## Cs3Au3P2 (Cmce)
r2SCAN+rVV10 results
cell volume (Z = 4): 1039 Å³

## CsSbO2 (C2/c, No. 15)
GGA-PBE results
unit cell volume: 409.9 Å³
number of atoms in the cell: 16
volume per atom: 25.62 Å³

## RbNbO2Cl2 (P21/m, No. 11)
r2SCAN+rVV10 results
unit cell volume (Z = 2): 253.1 Å³
volume per atom: 21.09 Å³

## KCu2HfBr8 (P-1, No. 2)
r2SCAN+rVV10 results
volume of the unit cell: 359.3 Å³
number of formula units Z: 1
volume per atom: 29.94 Å³

## PbFCl-type BaFBr
GGA-PBEsol results
unit cell volume: 146.5 Å³
number of atoms in the cell: 6
volume per atom: 24.42 Å³

## Cd6S5Se (P-3m1, No. 164)
HSE results
cell volume (12 atoms): 248.5 Å³

## Bi2ScS4Br (C2/m, No. 12)
vdW-DF-cx results
volume of the conventional unit cell (16 atoms): 370.9 Å³
volume per atom: 23.18 Å³

## Cd2ZnSSe2 (P3m1, No. 156)
PET-OMat-S (machine-learned potential) results
cell volume: 158.9 Å³
number of formula units Z: 1